Computed values

Calculations on LiBiVO4 in Imma with PBE+U yield a unit-cell volume of 395.4 Å³ and a number of formula units Z of 4.

With GFN1-xTB (tight binding), we obtain for W2TiMoS8 in P3m1 (remark: doubtful: it relaxed to a cell whose proportions differ from the given one's by over 8%) a unit-cell volume of 204.8 Å³ and a number of formula units Z of 1.

Calculations on GeSi3 in I-42d with r²SCAN yield a conventional cell volume of 331.5 Å³ and a number of formula units Z of 4.

Calculations on InAl5N6 in P31m with r²SCAN yield a unit-cell volume of 133.7 Å³, a number of formula units Z of 1 and a volume per atom of 11.14 Å³.